ordered In$_{0.5}$Al$_{0.5}$Sb in P$\bar{4}$m2, No. 115, -0.8% equibiaxial strain in (001) by HSE (remark: without LO-TO splitting) => top zone-centre optical mode 330 cm-1
Hf$_5$MnSn$_2$ in I4/mcm, No. 140 by r²SCAN => V$_{zz}$ at the Mn nucleus -0.43 ×10²¹ V/m², Mn quadrupolar asymmetry parameter η$_Q$ 0.00, Mn quadrupolar coupling magnitude 3.41 MHz, max. NQR freq. (Mn) 1.02 MHz, V$_{zz}$ at the Sn nucleus 14.7 ×10²¹ V/m², Sn quadrupolar asymmetry parameter η$_Q$ 0.82